First-principles data

Calculations on ScIrS3 in No. 2 with r²SCAN+rVV10 yield a cell volume V (Z = 14) of 1278 Å³. With r²SCAN+rVV10, we obtain for Ta3Ni2 in No. 139 a unit-cell volume of 149.2 Å³ and a number of formula units Z of 2.